First-principles data

* CaNiF5 (P21/c): r2SCAN+U cell volume 373.2 Å³, number of atoms in the cell 28
* ScZrRh6 (P4/mmm): DFT-PBEsol cell volume 118.4 Å³, number of formula units Z 1
* Ba4Mg2B3C9O15N9 (R3): hybrid DFT (HSE06) unit cell volume (hexagonal axes) 1463 Å³, number of formula units Z 3
* MgZrPdAg (F-43m): EAM (force field) cell volume (Z = 4) 300.6 Å³
* CuZnAs (P63mc): DFT-PBEsol unit cell volume (Z = 2) 104.8 Å³, volume per atom 17.46 Å³
* Cu3ZnTe4 (P-43m): DFT (r2SCAN) cell volume V (Z = 1) 192.4 Å³
* TiVMoCo (Imm2): HSEsol cell volume (Z = 2) 104.2 Å³
* In3Ga5NAs7 (P1): DFT (r2SCAN) unit cell volume 343.0 Å³, number of formula units Z 1, volume per atom 21.44 Å³
* O (I4/mmm): HSE06+D3(BJ) cell volume V (4 atoms) 43.72 Å³
* NaIn (Fd-3m): DFT-PBE conventional cell volume (Z = 8) 410.6 Å³
* carborundum (C2/m): PBE0 volume of the conventional unit cell 171.4 Å³, number of formula units Z 8
* ScTaB3 (Cmcm): DFT (r2SCAN) unit cell volume (20 atoms) 208.4 Å³
* BiTa7V7TcO40 (Cm): r2SCANh conventional cell volume 1814 Å³, number of atoms in the cell 112, volume per atom 16.20 Å³
* AuAgPd2In2 (P3m1): DFT-PBEsol unit cell volume (6 atoms) 102.4 Å³
* SnAsSe3 (P63mc): r2SCAN+rVV10 unit cell volume (10 atoms) 244.7 Å³
* Sr4MgCdP2As2 (Pm): hybrid DFT (HSE06) unit cell volume 282.5 Å³, number of atoms in the cell 10
* Ce2Pt4ZnAl3 (P-4m2): DFT-PBEsol conventional cell volume 183.2 Å³, number of atoms in the cell 10
* In2GaAlAs4 (Cm): PET-OMAD-S (machine-learned potential) conventional cell volume 407.8 Å³, number of formula units Z 2
* alpha-quartz silicon(IV) oxide (P3121): BKS (force field) unit-cell volume 114.5 Å³, number of atoms in the cell 9, volume per atom 12.72 Å³
* AlB2P2As (P3m1): DFT (r2SCAN) unit cell volume 91.33 Å³, number of atoms in the cell 6, volume per atom 15.22 Å³
* dicalcium plumbide (Fm-3m): DFT-PBEsol unit cell volume 426.9 Å³, number of formula units Z 4, volume per atom 35.58 Å³
* EuB2S4 (P21/c): DFT (r2SCAN) unit cell volume 519.7 Å³, number of formula units Z 4, volume per atom 18.56 Å³
* ScSi2O6 (P3): DFT (r2SCAN) unit cell volume 496.8 Å³, number of formula units Z 4
* SrTiIrGa (F-43m): DFT-PBEsol unit cell volume (16 atoms) 280.4 Å³